DFT results

Ba$_{2}$Cu$_{2}$Se$_{5}$Zr (C2/m, No. 12); r2SCAN+rVV10; elastic constant (C44) 26.8 GPa; elastic constant (C55) 31.4 GPa; elastic constant (C66) 38.9 GPa; elastic constant (C15) 2.3 GPa; elastic constant (C25) 1.0 GPa; elastic constant (C35) -1.5 GPa
AlF$_{6}$RbV (Imma, No. 74); r2SCAN+U; mean electron mass 0.55 electron masses
amorphous Hf$_{0.7}$Pr$_{0.3}$O$_{1.35}$N$_{0.34}$/GaN insulator-semiconductor interface; dielectric-dependent PBE0 (remark: a learned potential made the glass; 4f levels left out); theoretical insulator gap 4.380 eV
Ag$_{2}$CdSe$_{3}$SiTe (Cm, No. 8), Sr dopant on an Ag site (SrAg), Δμ at the growth limit of lowest defect ΔH$_{f}$; r2SCAN+rVV10 with HSE06 band edges; formation energy with Fermi level at valence band top (charge +1) 0.74 eV; formation energy with Fermi level at valence band top (charge 0) 1.93 eV
CuAlS$_{2}$ (110) covered by K$_{3}$OI (110); r2SCAN+rVV10 with HSE06 band edges; valence offset (film less substrate) 2.03 eV; conduction offset (film less substrate) 1.25 eV
α-germanium monosulfide; r²SCAN; Frohlich mass (hole) 1.2 m_e; Frohlich mass (electron) 0.46 m_e
Br$_{6}$K$_{2}$Ru (C2/m, No. 12), (001)-oriented surface, t$_{film}$ = 11.8 Å; vdW-DF; net moment 0.2 μB per atom
VWSe3Te (C2/m); LDA; density of states within about 0.4 eV of the Fermi level 0.514 states/eV per atom
Be$_{2}$N$_{2}$Sr (I4/mcm, No. 140), at a temperature of 600 K; r²SCAN; frequency below which heat is carried in 100 nm grains (50%) 333 cm-1; frequency below which heat is carried in 100 nm grains (90%) 594 cm-1
AsBe$_{2}$Ge$_{2}$P$_{3}$ (C2, No. 5), P vacancy defect (VP), Wyckoff site 2b, x = 0, y = 0.78, z = 0.5; r2SCAN with HSE06 band edges; emission width at 300 K (electron capture at charge +1) 0.23 eV
ordered Cs$_{0.75}$Na$_{0.25}$O$_{2}$ (I$\bar{4}$2m, No. 121); r²SCAN; distance to the next valence band of its spin 0.00 eV
BaCuLaO$_{6}$Ru (P1, No. 1); r²SCAN; gap slope with pressure -13.3 meV/GPa; theoretical gap slope with log volume 1.92 eV; theoretical least direct gap slope with log volume 1.75 eV; log moment slope with log volume 0.09; hydrostatic bulk modulus 144 GPa